DFT results

## Nb2Rh2GaSb (I-42d), (101) surface, a half-occupied layer of Rh termination above NbSb, Rh and NbGa, from the bulk band edges
r²SCAN results
VBM depth below vacuum: 4.4 eV

## SrMgZn2 (R-3m), in the SrMgCu2 lattice
PBEsol results
lowest q = 0 optical phonon frequency ν_opt (minus sign if imaginary): 98.15 cm⁻¹
ρ_ph(300 K) in the ab plane: 14.90 uOhm cm
phonon resistivity ρ_ph parallel to c at T = 300 K: 31.68 uOhm cm
λ: 0.460
mean free path of electrons at 300 K: 6.822 nm

## Ti2Fe2Co2SnGe (P4mm), double counting: fixed, bands: r2scan, kelvin: 600
r²SCAN+DMFT at 600 K with a fixed double counting results
DMFT magnetic-ion character of the band-edge states (lesser of the two edge values, 0 if there is no gap or a broad band defines it): 0.00 %

## Ca3La3AsP2S3 (Cm)
PET-MAD-S 1.6 (machine-learned potential) results
Hill shear modulus: 37.35 GPa
Hill Young's modulus E_H: 91.57 GPa
highest Gamma-point phonon wavenumber of the calculated cell: 257.6 cm⁻¹
enthalpy of mixing ΔH_mix from the R3m end members CaLaAsS and CaLaPS: -0.502 meV per atom
ν (Hill average): 0.226
aggregate compressional wave velocity V_P: 5.095 km s⁻¹